According to r2SCAN+rVV10, CsBaP3 in C2/m has an electrons per atom (filled shells, Cs 5p) of 5.9, a band centre from the valence band top (filled shells, Cs 5p) of -9.83 eV, an electrons per atom (filled shells, Ba 5p) of 6.0, a band centre from the valence band top (filled shells, Ba 5p) of -13.66 eV, an electrons per atom (filled shells, P 3p) of 4.0 and a band centre from the valence band top (filled shells, P 3p) of -3.33 eV.

At the r2SCAN+U level, CoIn2NpO8 in C2/m, #12 shows an electrons per atom (filled shells, Co 3d) of 7.0, a band centre from the valence band top (filled shells, Co 3d) of -3.18 eV, an electrons per atom (filled shells, In 5s) of 0.5, a band centre from the valence band top (filled shells, In 5s) of -5.23 eV, an electrons per atom (filled shells, In 5p) of 0.7 and a band centre from the valence band top (filled shells, In 5p) of -3.58 eV.

According to r2SCAN meta-GGA, Cu2NTa4 in Fd-3m, #227 has an electrons per atom (filled shells, Ta 5d) of 4.0, a band centre from the Fermi level (filled shells, Ta 5d) of -2.71 eV, an electrons per atom (filled shells, Cu 3d) of 9.6, a band centre from the Fermi level (filled shells, Cu 3d) of -4.10 eV, an electrons per atom (filled shells, N 2p) of 4.1 and a band centre from the Fermi level (filled shells, N 2p) of -6.43 eV.

According to r2SCAN+rVV10, Bi4Br2O9Te2 in P4mm, #99 has an electrons per atom (filled shells, Te 5p) of 1.9, a band centre from the valence band top (filled shells, Te 5p) of -4.46 eV, an electrons per atom (filled shells, Br 4p) of 5.5, a band centre from the valence band top (filled shells, Br 4p) of -1.47 eV, an electrons per atom (filled shells, O 2p) of 5.0 and a band centre from the valence band top (filled shells, O 2p) of -2.74 eV.

According to r2SCAN meta-GGA, CaCrN4Zr2 in Cmcm, #63 has an electrons per atom (filled shells, Cr 3d) of 4.5, a band centre from the Fermi level (filled shells, Cr 3d) of -3.63 eV, an electrons per atom (filled shells, Zr 4d) of 2.3, a band centre from the Fermi level (filled shells, Zr 4d) of -3.98 eV, an electrons per atom (filled shells, N 2p) of 4.2 and a band centre from the Fermi level (filled shells, N 2p) of -4.54 eV.

According to r2SCAN+rVV10, Rb2GdYSe4 in P-3m1 has an electrons per atom (filled shells, Rb 4p) of 6.0, a band centre from the valence band top (filled shells, Rb 4p) of -10.44 eV, an electrons per atom (filled shells, Gd 5d) of 1.8, an electrons per atom (filled shells, Gd 4f) of 7.1, a band centre from the valence band top (filled shells, Gd 4f) of -4.24 eV and an electrons per atom (filled shells, Y 4d) of 1.7.

According to r2SCAN meta-GGA, SrPd2As2 in I4/mmm has an electrons per atom (filled shells, Pd 4d) of 9.3, a band centre from the Fermi level (filled shells, Pd 4d) of -3.40 eV, an electrons per atom (filled shells, As 4s) of 1.8, a band centre from the Fermi level (filled shells, As 4s) of -11.19 eV, an electrons per atom (filled shells, As 4p) of 3.8 and a band centre from the Fermi level (filled shells, As 4p) of -3.49 eV.

At the r2SCAN meta-GGA level, Ga2O7RaSb2 in R32, #155 shows an electrons per atom (filled shells, Ga 4s) of 0.5, a band centre from the valence band top (filled shells, Ga 4s) of -5.70 eV, an electrons per atom (filled shells, Ga 4p) of 0.8, a band centre from the valence band top (filled shells, Ga 4p) of -3.39 eV, an electrons per atom (filled shells, Sb 5s) of 1.4 and a band centre from the valence band top (filled shells, Sb 5s) of -5.69 eV.

At the r2SCAN meta-GGA level, Sc2GeAs in R-3m shows an electrons per atom (filled shells, Sc 3d) of 1.8, a band centre from the Fermi level (filled shells, Sc 3d) of -1.95 eV, an electrons per atom (filled shells, Ge 4s) of 1.5, a band centre from the Fermi level (filled shells, Ge 4s) of -8.03 eV, an electrons per atom (filled shells, Ge 4p) of 3.2 and a band centre from the Fermi level (filled shells, Ge 4p) of -1.69 eV.

According to r2SCAN meta-GGA, CoFeGa2Ir2Ti2 in P-4m2, #115 has an electrons per atom (filled shells, Ir 5d) of 8.0, a band centre from the Fermi level (filled shells, Ir 5d) of -3.73 eV, an electrons per atom (filled shells, Ga 4s) of 1.2, a band centre from the Fermi level (filled shells, Ga 4s) of -8.06 eV, an electrons per atom (filled shells, Ga 4p) of 2.6 and a band centre from the Fermi level (filled shells, Ga 4p) of -4.21 eV.

At the r2SCAN+rVV10 level, IrSb3Sr3 in C2/m, #12 shows an electrons per atom (filled shells, Ir 5d) of 8.4, a band centre from the Fermi level (filled shells, Ir 5d) of -2.43 eV, an electrons per atom (filled shells, Sb 5s) of 1.7, a band centre from the Fermi level (filled shells, Sb 5s) of -9.24 eV, an electrons per atom (filled shells, Sb 5p) of 4.2 and a band centre from the Fermi level (filled shells, Sb 5p) of -2.40 eV.

At the r2SCAN meta-GGA level, CaLaAuSn in F-43m shows an electrons per atom (filled shells, Sn 5s) of 1.5, a band centre from the Fermi level (filled shells, Sn 5s) of -7.31 eV, an electrons per atom (filled shells, Sn 5p) of 3.4 and a band centre from the Fermi level (filled shells, Sn 5p) of -1.78 eV.

At the r2SCAN meta-GGA level, In3Sc6Zr in P2_1/m, #11 shows an electrons per atom (filled shells, In 5p) of 2.6 and a band centre from the Fermi level (filled shells, In 5p) of -2.13 eV.

According to r2SCAN+rVV10, La2InSb in Cmcm has an electrons per atom (filled shells, La 5d) of 2.0, an electrons per atom (filled shells, La 4f) of 0.1, a band centre from the Fermi level (filled shells, La 4f) of -1.33 eV, an electrons per atom (filled shells, In 5s) of 1.1, a band centre from the Fermi level (filled shells, In 5s) of -5.13 eV and an electrons per atom (filled shells, In 5p) of 2.3.

According to r2SCAN+rVV10, C12H8AgN2O4 in P2_1/c, #14 has an electrons per atom (filled shells, N 2p) of 3.3, a band centre from the valence band top (filled shells, N 2p) of -4.98 eV, an electrons per atom (filled shells, H 1s) of 0.7 and a band centre from the valence band top (filled shells, H 1s) of -6.41 eV.

At the r2SCAN+U level, Fe2O7Rb8 in P2_1/c, #14 shows an electrons per atom (filled shells, Rb 4p) of 6.0, a band centre from the valence band top (filled shells, Rb 4p) of -10.93 eV, an electrons per atom (filled shells, Fe 3d) of 5.8, a band centre from the valence band top (filled shells, Fe 3d) of -4.57 eV, an electrons per atom (filled shells, O 2p) of 5.3 and a band centre from the valence band top (filled shells, O 2p) of -1.45 eV.